DFT results

Zr4WC5 [R-3m]; DFT-r2SCAN; electronic density of states N(E$_F$) with SO coupling: 0.24 per eV per atom; cohesion energy calculated with SO coupling: 7.58 eV per atom
CsYSnI6 [P312]; r2SCAN+rVV10; E$_{hull}$: 44 meV per atom; cohesive energy of the solid: 3.19 eV per atom; ρ$_{calc}$: 4.12 g/cc; formation energy with SOC: -1.253 eV per atom
C$_{17}$H$_8$Fe$_2$O$_5$ [P$\bar{1}$]; DFT-HSE06; calculated lowest direct bandgap: 2.94 eV; calculated band gap with SOC: 2.93 eV
ZnIr$_2$Y$_2$ [C2/c]; DFT-r2SCAN; unscreened Drude plasma frequency ħω_p: 2.46 eV; smallest principal value of unscreened ħω_p: 2.26 eV; lowest-energy plasmon: 12.64 eV; absorptance averaged over the solar spectrum in the opaque limit: 47 %; daylight transmittance of a 10 nm film: 26 %; hyperbolic bandwidth: 0.00 eV
ZnSrBaGe [F$\bar{4}$3m]; DFT-r2SCAN; 4p-projected electron count per Ge site in the occupied bands: 4.1; E$_F$-referenced center of mass of the occupied Ge 4p partial DOS: -1.21 eV
Ga$_2$ZnAg$_9$ [P4/mmm]; DFT-r2SCAN; 4d-projected electron count per Ag site in the occupied bands: 9.8; E$_F$-referenced center of mass of the occupied Ag 4d partial DOS: -5.10 eV; 3d-projected electron count per Zn site in the occupied bands: 10; E$_F$-referenced center of mass of the occupied Zn 3d partial DOS: -7.72 eV; 4s-projected electron count per Ga site in the occupied bands: 1.5; E$_F$-referenced center of mass of the occupied Ga 4s partial DOS: -6.39 eV
Pt8Si [I4/mmm]; DFT-r2SCAN; imaginary part of the interband dielectric function at 0.5 eV: 108; imaginary part of the interband dielectric function at 0.75 eV: 67; imaginary part of the interband dielectric function at 1 eV: 48; imaginary part of the interband dielectric function at 1.25 eV: 35; imaginary part of the interband dielectric function at 1.5 eV: 29; imaginary part of the interband dielectric function at 2 eV: 23
ordered NbRhSn$_{0.5}$Ge$_{0.5}$ [Pm]; DFT-r2SCAN; mean Nb Bader volume: 15.1 Å3; mean Rh Bader volume: 20.6 Å3; mean Sn Bader volume: 21.1 Å3; mean Ge Bader volume: 18.6 Å3
Ba$_4$AsPCl$_2$ [P2/m]; r2SCAN+rVV10 shifted to the HSE06 gap; calculated energy difference ΔE (absorption onset minus band gap): 0.05 eV; photon energy hν at the 10 per micron onset of direct absorption: 2.46 eV; α$_{direct}$ at λ = 589 nm: 7.6 per μm; photovoltaic efficiency limit of a 0.5 μm film from direct optical transitions: 27.1 %
EuC2O2N2 [R3c]; DFT-r2SCAN; magnetisation μ$_{0M}$: 0.98 T
NpPaCs$_2$Se$_6$ [Fm$\bar{3}$m]; r2SCAN+rVV10; maximum spin moment within an atomic sphere: 2.94 μ_B
CuNiZrHf [Amm2]; DFT-r2SCAN; mean Hf Bader volume: 15.3 Å3; mean Zr Bader volume: 15.0 Å3; mean Ni Bader volume: 18.5 Å3; mean Cu Bader volume: 18.1 Å3
Ir$_2$Ti$_2$Ca [I4/mmm]; rSCAN; formation energy per atom: -0.81 eV per atom
SnPd$_9$Hf$_2$ [P4/mmm]; DFT-r2SCAN; CIELAB lightness: 81; color coordinate a*: -2; CIELAB b*: -4; chroma (C*$_{ab}$): 4
SrBi(BO3)2 [C2/c]; DFT-r2SCAN; 46 component of the elastic stiffness tensor in Voigt notation: 9.3 GPa
NiTbMg [Cmcm]; DFT-r2SCAN; formation energy per atom: -0.25 eV per atom
cubic YN(100)/cubic LiCl(100); r2SCAN+rVV10 with HSE06 band edges; hole barrier from YN into LiCl: 2.11 eV; electron barrier from LiCl into YN: -4.72 eV
Sc$_6$CS$_3$ [P2$_1$/c]; DFT-r2SCAN; maximum ρλ over the transport axes: 44.4 ×10⁻¹⁶ Ω m²
Np$_3$PbK$_4$O$_{12}$ [Im$\bar{3}$m]; r2SCAN+U; formation energy per atom: -2.61 eV per atom
LaTlSeTe [R3m]; DFT-PBEsol; K$_0$: 35 GPa
AlCuMgCa [C2/m]; DFT-r2SCAN; orbital-resolved DOS at E$_F$ for Ca 3d (eV⁻¹ per Ca atom): 0.65; orbital-resolved DOS at E$_F$ for Cu 3d (eV⁻¹ per Cu atom): 0.12; orbital-resolved DOS at E$_F$ for Al 3p (eV⁻¹ per Al atom): 0.83
Sc$_3$Se$_2$S [Immm]; DFT-r2SCAN; ρ$_{calc}$: 4.61 g/cc; decomposition energy (negative if stable): 47 meV per atom; cohesive energy of the solid: 5.25 eV per atom; electronic DOS g(E$_F$): 0.50 per eV per atom
InZnLaS$_3$ [Pnma]; DFT-r2SCAN; root mean square displacement (RMSD) of In along the crystallographic a axis at 298 K: 0.163 angstrom; r.m.s. amplitude of vibration of indium parallel to the b axis at 298 K: 0.207 angstrom; rms thermal displacement of In atoms parallel to c at 298 K: 0.156 angstrom; root mean square displacement (RMSD) of S along the crystallographic a axis at 298 K: 0.101 angstrom; r.m.s. amplitude of vibration of sulfur parallel to the b axis at 298 K: 0.106 angstrom; rms thermal displacement of S atoms parallel to c at 298 K: 0.108 angstrom
nickel(IV) oxide [R$\bar{3}$m]; HSE06+D3 (remark: without LO-TO splitting); highest phonon wavenumber at q = 0 (without LO–TO splitting): 711 1/cm